Simulation summary

compound; space group; system; functional; remark; calculated minimum direct band gap [eV]; lab value
ScInN2; P4/mmm; -; GW (G₀W₀@PBE); -; 1.228; -
monoclinic SnSi3C4; Cm; -; HSE06@PBE; -; 3.268; -
trigonal ZnBeS2; P3m1; -; HSE06@PBE; -; 4.488; -
zinc-blende BeSe; F-43m; at 8 GPa; HSE06+D3(BJ); -; 5.979; BeSe (zincblende, F-43m) at ambient pressure: smallest direct gap 5.5 eV (direct gap at zone centre)
GaInTe2; -; 2D slab, two layers, turned 180°, Te over In; HSE06@PBE; -; 1.487; -
stannite CZGS; -; -; B3LYP; -; 1.771; band gap 2.25 eV (stannite, 300 K, direct)
CuAu-ordered AlGaAs2; P-4m2; +1.6% uniaxial strain along [001], other dimensions held; AM05; -; 0.923; -
wurtzite zinc(II) oxide; -; -1.5% biaxial strain in the (0001) plane, other dimensions held; PBE; -; 0.848; unstrained ZnO (wurtzite, P63mc): band gap 3.37 eV (bulk)
tetragonal Sn2CO2; I-4m2; -; LDA; doubtful: the gap is so narrow that the bands may be crossed or inverted; 0.066; -
WSeTe; -; 2D slab, two layers, turned 180°, Te over Se; PBEsol; -; 0.948; -
rock-salt BaS; Fm-3m; -1.5% biaxial strain in the (111) plane; RPBE; -; 2.428; unstrained BaS (NaCl structure, Fm-3m): smallest direct gap 3.94 eV (2 K, at X)
trigonal AlGa2P3; P3m1; -; HSE06@PBE; -; 2.839; -